{"compound": "β-calcium tetraborate", "system": "Si_B, site 4b at 0.12 0.67 0.49, in the growth that favours it most", "method": "r2SCAN with HSE06 band edges", "formation energy with Fermi level in mid gap [eV]": 1.73}
{"compound": "ScMnGe", "space_group": "P-62m, hexagonal", "method": "HISS", "magnetic moment [μB/atom]": 1.3}
{"compound": "Mg2Ti3O8 (100) surface", "space_group": "C2/m, monoclinic", "system": "Mg-terminated, with 4 O beneath", "method": "r2SCAN", "outer atoms move out from slab middle (Mg) [Å]": -0.69}
{"compound": "Sc3HfRh4", "space_group": "R-3m", "method": "r2SCAN", "unscreened plasma energy of free electrons [eV]": 5.17, "least unscreened plasma energy over polarisations [eV]": 5.10, "lowest plasmon [eV]": 11.47, "plasmonic quality −ε1/ε2 at 633 nm": 0.34, "sunlight absorbed by an opaque piece [%]": 45, "daylight through a 10 nm film [%]": 45}
{"compound": "Sr2Pd4GaAs3", "space_group": "P-4m2, tetragonal", "method": "r2SCAN", "unscreened plasma energy of free electrons [eV]": 4.30, "least unscreened plasma energy over polarisations [eV]": 3.27, "lowest plasmon [eV]": 13.18, "plasmonic quality −ε1/ε2 at 633 nm": 0.70, "sunlight absorbed by an opaque piece [%]": 39, "daylight through a 10 nm film [%]": 48}
{"compound": "Bi8Ti4O21", "space_group": "C2", "method": "r2SCAN", "computed band gap [eV]": 1.9}
{"compound": "chalcopyrite CuInS2", "space_group": "I-42d", "method": "r2SCAN", "mean lattice thermal conductivity at 300 K [W/(m K)]": 8.907, "lattice thermal conductivity across the c axis at 300 K [W/(m K)]": 8.607, "lattice thermal conductivity along the c axis at 300 K [W/(m K)]": 9.507, "mean lattice thermal conductivity at 300 K with a single isotope of each element [W/(m K)]": 8.941, "experiment": "thermal conductivity 0.037 W/(cm K) (chalcopyrite)"}
{"compound": "rhombohedral bismuth iodide", "system": "V_Bi, in equilibrium with the phases into which the crystal would decompose", "method": "r2SCAN+rVV10 with HSE06 band edges", "formation energy with Fermi level at valence band top (charge +3) [eV]": 2.66, "formation energy with Fermi level at valence band top (charge +1) [eV]": 2.66, "formation energy with Fermi level at valence band top (charge 0) [eV]": 3.62, "formation energy with Fermi level at valence band top (charge -1) [eV]": 4.59, "formation energy with Fermi level at valence band top (charge -2) [eV]": 6.07, "formation energy with Fermi level at valence band top (charge -3) [eV]": 7.15}